DFT results

PdY2SrO5 in P4/mbm
functional: r2SCAN + SOC
SOC-induced valence-band spin splitting: 0.00 meV
spin-splitting coefficient α_VB: 0.00 eV Å
conduction-band spin splitting: 0.00 meV
coefficient α of the linear-in-k spin splitting in the conduction band: 0.00 eV Å

H-LaBO3 in P2_1/m
functional: r2SCAN + SOC
SOC-induced valence-band spin splitting: 0.00 meV
spin-splitting coefficient α_VB: 0.00 eV Å
conduction-band spin splitting: 0.00 meV
coefficient α of the linear-in-k spin splitting in the conduction band: 0.00 eV Å

ReSbO2F8 in P2_1/c
functional: r2SCAN + SOC
SOC-induced valence-band spin splitting: 0.00 meV
spin-splitting coefficient α_VB: 0.00 eV Å
conduction-band spin splitting: 0.00 meV
coefficient α of the linear-in-k spin splitting in the conduction band: 0.00 eV Å

CsSc2F7 in Cmmm
functional: r2SCAN + SOC
SOC-induced valence-band spin splitting: 0.00 meV
spin-splitting coefficient α_VB: 0.00 eV Å
conduction-band spin splitting: 0.00 meV
coefficient α of the linear-in-k spin splitting in the conduction band: 0.00 eV Å

C7H10N2O2 in P-1
functional: r2SCAN + SOC
SOC-induced valence-band spin splitting: 0.00 meV
spin-splitting coefficient α_VB: 0.00 eV Å
conduction-band spin splitting: 0.00 meV
coefficient α of the linear-in-k spin splitting in the conduction band: 0.00 eV Å

C12H7FO3 in P-1
functional: r2SCAN + SOC
SOC-induced valence-band spin splitting: 0.00 meV
spin-splitting coefficient α_VB: 0.00 eV Å
conduction-band spin splitting: 0.00 meV
coefficient α of the linear-in-k spin splitting in the conduction band: 0.00 eV Å

IrRbS2 in R3m
functional: r2SCAN + SOC
SOC-induced valence-band spin splitting: 14 meV
conduction-band spin splitting: 39 meV

Zn2SiO5 in Imm2
functional: r2SCAN + SOC
SOC-induced valence-band spin splitting: 1 meV
conduction-band spin splitting: 0.00 meV

C8H8I2 in P2_1/c
functional: r2SCAN + SOC
SOC-induced valence-band spin splitting: 0.00 meV
spin-splitting coefficient α_VB: 0.00 eV Å
conduction-band spin splitting: 0.00 meV
coefficient α of the linear-in-k spin splitting in the conduction band: 0.00 eV Å

SrLaSi4N7 in P63mc
functional: r2SCAN + SOC
SOC-induced valence-band spin splitting: 0.00 meV
conduction-band spin splitting: 0.00 meV

Tc3GaO12 in R3c
functional: r2SCAN + SOC
SOC-induced valence-band spin splitting: 1 meV
conduction-band spin splitting: 2 meV

AsSeCl in P3m1
functional: r2SCAN + SOC
SOC-induced valence-band spin splitting: 120 meV
conduction-band spin splitting: 14 meV
coefficient α of the linear-in-k spin splitting in the conduction band: 0.53 eV Å

K14Ba2O9 in P-3
functional: r2SCAN + SOC
SOC-induced valence-band spin splitting: 0.00 meV
spin-splitting coefficient α_VB: 0.00 eV Å
conduction-band spin splitting: 0.00 meV
coefficient α of the linear-in-k spin splitting in the conduction band: 0.00 eV Å

ZrSrRb2Se4 in P2/m
functional: r2SCAN + SOC
SOC-induced valence-band spin splitting: 0.00 meV
spin-splitting coefficient α_VB: 0.00 eV Å
conduction-band spin splitting: 0.00 meV
coefficient α of the linear-in-k spin splitting in the conduction band: 0.00 eV Å

V2LaRb3O8 in P2_1/m
functional: r2SCAN + SOC
SOC-induced valence-band spin splitting: 0.00 meV
spin-splitting coefficient α_VB: 0.00 eV Å
conduction-band spin splitting: 0.00 meV
coefficient α of the linear-in-k spin splitting in the conduction band: 0.00 eV Å

CuInS2 in Pnma
functional: r2SCAN + SOC
SOC-induced valence-band spin splitting: 0.00 meV
spin-splitting coefficient α_VB: 0.00 eV Å
conduction-band spin splitting: 0.00 meV
coefficient α of the linear-in-k spin splitting in the conduction band: 0.00 eV Å